Simulation summary

compound & symmetry & method & remark & result \\
\hline
SnSrO2 & Cmc21 & rVV10 & - & unit-cell volume (16 atoms) 280.8 Å³ \\
iodine(V) fluoride & I4mm & vdW-DF-cx & - & cell volume V (Z = 2) 226.0 Å³ \\
Ag2NaPS4 & I-42m & r2SCAN+D3(BJ) & - & volume of the unit cell (Z = 2) 349.0 Å³; volume per atom 21.81 Å³ \\
Pt2Ta5 & I4/mmm & EAM (force field) & doubtful: it relaxed to a cell whose proportions differ from the given one's by over 8% & unit cell volume 245.4 Å³; number of atoms in the cell 14 \\
AlNi2O4 & Fd-3m & DFT (r2SCAN) & - & unit-cell volume (56 atoms) 529.8 Å³ \\
CdScCsCl6 & P312 & PET-MAD-S 1.6 (machine-learned potential) & - & conventional cell volume 299.6 Å³; number of formula units Z 1 \\
InSc2 & P63/mmc & DFT (r2SCAN) & - & unit cell volume (Z = 2) 138.1 Å³ \\
VAl3O6 & P1 & r2SCAN+U & - & volume of the conventional unit cell 267.3 Å³; number of formula units Z 3 \\
RhRu3 & Pm-3m & PBE+D3(BJ) & - & volume of the unit cell 54.07 Å³; number of atoms in the cell 4 \\
trizinc diantimonide & P-4m2 & DFT (r2SCAN) & - & volume of the conventional unit cell (5 atoms) 121.8 Å³; volume per atom 24.36 Å³ \\
Tc2WZr & Fm-3m & r2SCAN+rVV10 & - & unit cell volume (16 atoms) 256.5 Å³ \\
RbLiN2O6 & Pc & DFT (r2SCAN) & - & unit cell volume (40 atoms) 571.2 Å³ \\